| Crystal | Symmetry | System | Functional | Remark | Result |
|---|---|---|---|---|---|
| InAl2NAs2 | Cm | S substituting for N, 1 in 6 | LDA | - | ΔE_sub -0.3 eV |
| wurtzite-stannite Cu2HgGeS4 | Pmn2_1, #31 | (120) facet, top layer Ge, then CuS | r2SCAN | - | γ_surf 0.4 J/m² |
| ordered PdNi2Zn0.5Cd2.5 | I4/mmm, #139 | under an applied pressure of 3 GPa | PBEsol | - | lowest optical-branch frequency at the BZ center (negative for an imaginary mode) 78.61 1/cm |
| glassy Te-Se-Ge-Si (26.1 at.% Se, 25 at.% Ge and 8 at.% Si, balance Te) | - | - | r2SCAN+D3 | a learned potential made the glass | energy of formation -0.069 eV atom⁻¹ |
| CrNbO5 | P-1, #2 | - | r2SCAN+U+rVV10 | - | mass density 4.21 g/cm3; E_compound − E_competing phases 96 meV/atom |
| PdSeS | P3m1, #156 | phosphorus replacing sulfur, on 1 of 9 sublattice sites | rev-vdW-DF2 | - | electronic density of states near the Fermi level (within about 0.4 eV) 0.380 states/eV per atom |
| ordered Zr0.5Ti0.5Bi2 | I422, #97 | - | r2SCAN+rVV10 | metallic, and in good metals electrons carry most of the heat | B/G 2.10; longitudinal sound velocity vL 3.54 km/s; shear-wave speed cs 1.91 km/s; average speed of sound 2.13 km/s; Debye temperature 217 K; minimum lattice thermal conductivity κ_min 0.48 W m⁻¹ K⁻¹ |
| TlCdCrF6 | Imma, #74 | - | r2SCAN+U | - | ΔEf -2.6 eV atom⁻¹ |
| Ir2NbAl | P4/mmm, #123 | - | r2SCAN | - | ΔEf -0.9 eV atom⁻¹ |
| amorphous Hf60La40 oxynitride with 13% N | - | - | r2SCAN with HSE06's shift | a learned potential made the glass | theoretical Tauc-plot optical bandgap 4.211 eV; refractive index at 633 nm 2.167 |
| glassy Si42.4O2.9N54.7 | - | - | r2SCAN+rVV10 | a learned potential made the glass | ρ 3.06 g/cm3 |
| AgReCl6 | R-3, #148 | - | r2SCAN | - | resistivity–mean free path product along the worst axis 68.9 ×10⁻¹⁶ Ω m²; spin polarization of the current 100 % |